crystal; symmetry; method; adsorption energy of NH3 on a metal or metalloid ion [eV]
germanium dioxide(201) slab; C2/m, #12; r²SCAN+U; -1.62